First-principles data

[r2SCAN] Ag3Gd3GeSi2 [P-62m, no. 189]: V_zz at the Ge nucleus = 5.45 ×10²¹ V/m², η_Q(Ge) = 0.05, magnitude of e²qQ/h at the Ge site = 25.8 MHz, Ge NQR frequency ν_NQR (highest line) = 4.30 MHz, V_zz at the Si nucleus = -2.83 ×10²¹ V/m², η_Q(Si) = 0.02
[r2SCAN] MgCu [Pm-3m]: R(450 nm) = 81 %, R(550 nm) = 83 %, R(633 nm) = 74 %, R(650 nm) = 71 %